Simulation summary

| Crystal | Symmetry | Functional | Result |
|---|---|---|---|
| Pb5SnS2Te4 | Pm | r2SCAN+rVV10 | cell volume V (Z = 1) 373.8 Å³ |
| MgTiRuIr | F-43m | PET-MAD-S 1.6 (machine-learned potential) | unit-cell volume 231.8 Å³; number of atoms in the cell 16 |
| rock-salt BaS | Fm-3m | AM05 | unit cell volume (8 atoms) 260.3 Å³ |
| La3Ag2Zn2Si4 | Immm | DFT-r2SCAN | unit-cell volume (Z = 2) 466.8 Å³ |
| AgPSe | Pnma | PET-MAD-S 1.6 (machine-learned potential) | unit-cell volume 275.3 Å³; number of atoms in the cell 12 |
| CsRb2Br2Cl | I4/mmm | r2SCAN+rVV10 | unit-cell volume (12 atoms) 487.2 Å³ |
| LaSi2Ge2 | P-3m1 | DFT-PBEsol | unit-cell volume 105.3 Å³; number of formula units Z 1 |
| TlScTe2 | R-3m | DFT-PBEsol | unit cell volume (hexagonal axes, 12 atoms) 363.0 Å³; volume per atom 30.25 Å³ |